When MnTi3N4 in R-3m is calculated with r²SCAN, the calculated band gap is 0.00 eV. When trigonal RbGeO6I in P312 is calculated with HSE06, the calculated band gap is 4.75 eV. When SrAu11Ge in C2/m is calculated with r²SCAN, the calculated band gap is 0.00 eV. Measurements on WO3 (phase not stated) find a band gap of 2.7 eV (indirect, approximate). We ran HSE06 on rhombohedral tungsten trioxide in R3m and found that its calculated band gap is 3.29 eV. We ran HSE06 on monoclinic PbCoTc2O8 in C2/m and found that its calculated band gap is 0.92 eV. When cubic ScMoN2 in Fd-3m (without spin polarization) is calculated with r²SCAN, the calculated band gap is 0.00 eV. We ran HSE06 on C5H13N3O5 in P21 and found that its calculated band gap is 5.54 eV. We ran HSE06 on tetragonal ZrW2Mo5 in I4/mmm (constrained to the TaW2Mo5 lattice) and found that its calculated band gap is 0.00 eV. We ran HSE06 on tetragonal BaSm2Sc2O7 in P42/mnm (remark: 4f levels left out) and found that its calculated band gap is 5.17 eV. We ran HSE06 on tetragonal Cu6TaNbTe8 in P-4m2 and found that its calculated band gap is 1.56 eV. We ran TASK on scheelite-type calcium selenate and found that its calculated band gap is 5.35 eV. We ran DD-RSH-CAM on AcHgO6I in P312 (+3% biaxial strain in the (10-10) plane) and found that its calculated band gap is 4.57 eV. When monoclinic Ca5P8 in C2/m is calculated with GW (G0W0@r2SCAN), the calculated band gap is 2.17 eV. We ran HSE12s on the orthorhombic SrFe2NAs (100) surface in Cmcm (5.8 Å thick film) and found that its calculated band gap is 0.00 eV. We ran HSE06+D3 on Ca3Cd2O4(OH)F in R-3m and found that its calculated band gap is 3.92 eV. We ran r2SCAN+SOC on monoclinic PdAuZn in Cm and found that its calculated band gap is 0.00 eV. We ran HSE06+D3 on B1 calcium polonide and found that its calculated band gap is 1.93 eV. When cubic MgTaRuIr in F-43m is calculated with HSEsol, the calculated band gap is 0.36 eV. When trigonal MgHg4Zn3Te8 in P3m1 is calculated with HSE06, the calculated band gap is 0.83 eV. We ran optB88-vdW on rhombohedral FePt3 in R-3m and found that its calculated band gap is 0.00 eV. When monoclinic LiAc2PdO6 in P21/c is calculated with HSE06, the calculated band gap is 0.59 eV. We ran PBEsol on Na2SnCl5F in Cm and found that its calculated band gap is 2.54 eV. When tetragonal Cu2InGaSe4 in I-4 is calculated with r²SCAN, the calculated band gap is 1.43 eV. We ran HSE06 on hexagonal Sr2AgAuAs2 in P-6m2 and found that its calculated band gap is 0.00 eV. We ran HSE06 on tetragonal TaNbO4 in I41md and found that its calculated band gap is 0.84 eV. We ran HSE06 on LiCaMnCl5 in C2/c and found that its calculated band gap is 5.94 eV. When monoclinic U2O3Br4 in C2/m is calculated with r2SCAN+rVV10, the calculated band gap is 1.33 eV. We ran HSE06 on hexagonal Ba3CoN3 in P63/m and found that its calculated band gap is 0.32 eV. We ran r²SCAN on tetragonal RhIrPt2 in P4mm and found that its calculated band gap is 0.00 eV. When monoclinic Ba3Ga4Ge2 in C2/m is calculated with r²SCAN, the calculated band gap is 0.00 eV. We ran HSE06 on orthorhombic Cs2SnBrCl3I2 in Aem2 and found that its calculated band gap is 2.19 eV. We ran HSE06 on monoclinic TbPaSe4 in C2/m (remark: 4f levels left out) and found that its calculated band gap is 1.87 eV.